Computed values

1. tetragonal ULa10S16 (P-4, No. 81): r2SCAN meta-GGA E_above_hull 24 meV atom⁻¹, E_coh 5.85 eV atom⁻¹, DOS(EF) 0.33 per eV per atom, unenhanced Sommerfeld coefficient γ 21.3 mJ/(mol K²), theoretical density 5.31 g/cc, E_form (SOC) -2.433 eV atom⁻¹
2. tetragonal MoLa2O6 (I4_1/acd, No. 142): r2SCAN meta-GGA heat capacity at constant volume (50 K) 36.9 J/(mol K), heat capacity at constant volume (100 K) 86.4 J/(mol K), heat capacity at constant volume (200 K) 147.6 J/(mol K), heat capacity at constant volume (298 K) 176.4 J/(mol K), heat capacity at constant volume (600 K) 208.8 J/(mol K), heat capacity at constant volume (1000 K) 218.7 J/(mol K)
3. Cu3Au6Zn2 (P-1): r2SCAN meta-GGA E_above_hull 24 meV atom⁻¹, E_coh 3.30 eV atom⁻¹, DOS(EF) 0.27 per eV per atom, unenhanced Sommerfeld coefficient γ 7.2 mJ/(mol K²), theoretical density 14.85 g/cc, E_form (SOC) -0.110 eV atom⁻¹
4. monoclinic AlNi2 (C2/m, No. 12): r2SCAN meta-GGA E_above_hull 15 meV atom⁻¹, E_coh 4.80 eV atom⁻¹, DOS(EF) 0.44 per eV per atom, unenhanced Sommerfeld coefficient γ 3.12 mJ/(mol K²), theoretical density 7.11 g/cc